Simulation summary

crystal, symmetry, method, result
In3AlP3As, P3m1, PET-MAD-S 1.6 (machine-learned potential), cell volume V (8 atoms) 200.0 Å³
Ag2InLi3At6, P31m, HSE06 hybrid DFT, cell volume V 494.4 Å³; number of atoms in the cell 12; volume per atom 41.20 Å³
Hg2Zn3SSe4, R3m, DFT-LDA, cell volume V (hexagonal axes) 716.3 Å³; number of formula units Z 3; volume per atom 23.88 Å³
HgPb3STe3, Pm, r2SCAN meta-GGA, cell volume V 302.9 Å³; number of formula units Z 1
Mg4K2Cs2Sb3As, I4mm, PET-OMat-S+D3(BJ) (machine-learned potential), cell volume V 773.0 Å³; number of formula units Z 2
2H-silver aluminium oxide, -, r2SCAN meta-GGA, cell volume V 88.24 Å³; number of formula units Z 2; volume per atom 11.03 Å³
ordered Mg0.25Hg0.5Zn0.25Te, Pmm2, GGA-PBEsol, cell volume V 259.6 Å³; number of atoms in the cell 8; volume per atom 32.44 Å³
Al2BaPo4, I422, DFT-LDA, cell volume V (Z = 2) 498.0 Å³
Ca2TiReO6, P21/c, r2SCAN meta-GGA, cell volume V 229.0 Å³; number of atoms in the cell 20
cadmium(II) telluride, P6_3/mmc, PET-OMat-S (machine-learned potential), cell volume V 117.1 Å³; number of formula units Z 2; volume per atom 29.28 Å³
B3PAsSb, P3m1, r2SCAN meta-GGA, cell volume V 86.79 Å³; number of atoms in the cell 6; volume per atom 14.46 Å³
hafnium indium carbide MAX phase, -, DFT-LDA, cell volume V 134.5 Å³; number of formula units Z 2
ordered AlAs0.8Sb0.2, Imm2, PET-OMAD-S (machine-learned potential), cell volume V 480.4 Å³; number of atoms in the cell 20
Pd3Li2SC8, R-3m, GGA-PBE, cell volume V (hexagonal axes) 692.0 Å³; number of formula units Z 3
SrMgPdGe2, I-4m2, r2SCAN+rVV10, cell volume V (10 atoms) 205.4 Å³
CaBiO2Cl, R-3m, r2SCAN+rVV10, "cell volume V (hexagonal axes, 30 atoms) 621.6 Å³; volume per atom 20.72 Å³"
Ga3Co8Mn4Ge, R-3m, GGA-PBE, "cell volume V (hexagonal axes, Z = 3) 561.1 Å³"
CdI2-type titanium(II) chloride, -, GGA-PBEsol, cell volume V 60.96 Å³; number of atoms in the cell 3
AgNaClI, P4/mmm, revPBE, cell volume V 118.4 Å³; number of formula units Z 1
PbRh4Y4Si3, I4mm, r2SCAN+SOC, cell volume V (24 atoms) 477.3 Å³
AlAg3Ge2, Imma, r2SCAN meta-GGA, cell volume V 2719 Å³; number of formula units Z 24
Pb2STe, Cmmm, r2SCAN meta-GGA, cell volume V 980.0 Å³; number of atoms in the cell 32
Rh4Ir5, I4/mmm, GGA-PBEsol, cell volume V (18 atoms) 248.2 Å³; volume per atom 13.79 Å³
InZn2PN4, I-4, MACE-MPA-0 (machine-learned potential), cell volume V 191.1 Å³; number of formula units Z 2; volume per atom 11.94 Å³